crystal, symmetry, system, theory, remark, result
monoclinic LuY3O6, "C2, No. 5", point defect Lu_i, r²SCAN with HSE06 band edges, further charges may be stable, "0–0 transition energy for hole capture starting from charge state +2 3.97 eV; structural relaxation energy after a defect of charge +2 captures a hole 0.90 eV; avg. phonon energy (h⁺ capture at q = +2) 52 meV; lower bound on the Huang–Rhys factor S for hole capture in charge state +2 17.5; ΔE_b (classical, nonradiative hole capture, q = +2) 2.61 eV; free-to-bound emission peak (radiative hole capture, initial q = +2) 3.07 eV"
amorphous Ta74Te26 oxide, -, -, r²SCAN+rVV10, a learned potential made the glass, k_min(300 K) in the Cahill-Pohl model 0.68 W/m·K; Cahill-Pohl minimum thermal conductivity at high temperature 0.72 W/m·K; v_L 3.59 km s⁻¹; transverse elastic wave velocity 2.04 km s⁻¹
monoclinic InGaZnO4, "P2/m, No. 10", "Va_Ga-Al_Ga associate, an ordered alloy", HSE06 hybrid DFT, Al_Ga–v_Ga can rearrange into a lower defect; v_Ga can rearrange into a lower defect, pairing energy for Al_Ga^{0} + Va_Ga^{3-} → (Al_Ga–Va_Ga)^{3-} (positive = bound) 0.05 eV
RbK2(CO3)2, R-3m, -, r2SCAN meta-GGA, -, bare intraband plasma frequency ħω_p 0.80 eV; minimum Drude plasma frequency over polarization directions 0.11 eV; lowest plasmon energy 0.55 eV; threshold photon energy ħω_ib for interband absorption 1.53 eV; width of the transparency window above the plasmon 0.98 eV; total solar absorptance of an opaque surface 93 %
orthorhombic Sc3Si, "Pnma, No. 62", -, r2SCAN meta-GGA, "metallic, and in good metals electrons carry most of the heat", Pugh ratio (K/G) 1.64; longitudinal wave speed c_L 6.66 km s⁻¹; speed of sound (transverse waves) 3.86 km s⁻¹; average sound velocity 4.29 km s⁻¹; characteristic Debye temperature Θ 456 K; minimum lattice thermal conductivity κ_min 1.0 W/m·K
hexagonal Ti4AlCO2, "P63/mmc, No. 194", -, r2SCAN meta-GGA, -, (ρλ)_max (worst transport axis) 21.0 ×10⁻¹⁶ Ω m²
trigonal GaB2P2Sb, "P3m1, No. 156", -, SevenNet-l3i5 (machine-learned potential), without LO-TO splitting, highest-frequency Γ mode without LO–TO splitting 646 cm-1
ZnHfO3, R-3, -, r²SCAN+D3(BJ), -, calculated lowest direct bandgap 4.867 eV
ZrNb2, P63/mmc, -, r2SCAN meta-GGA, -, "plasma frequency 3.58 eV; rms electron group velocity at E_F 2.68 ×10⁵ m/s; ρλ 11.2 ×10⁻¹⁶ Ω m²; ω_p,min 3.42 eV; maximum Drude plasma frequency 3.66 eV; electrical resistivity times electron mean free path (ρ·λ) for transport along the best axis 10.7 ×10⁻¹⁶ Ω m²"
rhombohedral PbGeS2, "R3m, No. 160", -, r²SCAN+rVV10, -, net magnetization 0.00 μB per atom
monoclinic Pt2Ag7Au2, "C2/m, No. 12", -, r2SCAN meta-GGA, -, (ρλ)_max (worst transport axis) 17.1 ×10⁻¹⁶ Ω m²
CsLiCu2Cl4, I222, -, r²SCAN+rVV10, -, mean Bader atomic volume of cesium 36.0 Å^3; mean Bader atomic volume of lithium 3.6 Å^3; mean Bader atomic volume of copper 18.1 Å^3; mean Bader atomic volume of chlorine 32.4 Å^3